Calculated properties

* La2Zn3Ga5 (P-4m2): r²SCAN total magnetic moment 0.00 μB per formula unit
* KAu3SnSi2Te6 (R3): r²SCAN+rVV10 total magnetic moment 0.00 μB per formula unit
* C13H9Fe2NO6S (P-1): r²SCAN+rVV10 total magnetic moment 0.00 μB per formula unit
* CsBaZn[B(OH)4]F4 (I-4): r²SCAN total magnetic moment 0.00 μB per formula unit
* CaNi2Rh3 (P6/mmm): r²SCAN total magnetic moment 0.00 μB per formula unit
* FeIn2 (Fmmm): r²SCAN (remark: not the ground state) total magnetic moment 0.00 μB per formula unit
* CsK2MnS4 (I-42m): RS-DDH (remark: another spin order may be lower) total magnetic moment 2.0 μB per formula unit
* ScCo3B2 (P6/mmm): r²SCAN total magnetic moment 0.00 μB per formula unit
* Ba5Pt2In (I4/mcm): r²SCAN total magnetic moment 0.26 μB per formula unit
* Cu3ZnTe4 (I-42m): r²SCAN+rVV10 total magnetic moment 0.00 μB per formula unit
* Lu3InO (Pm-3m): r²SCAN total magnetic moment 0.00 μB per formula unit
* ThNiSi (I41md): r²SCAN+rVV10 total magnetic moment 0.00 μB per formula unit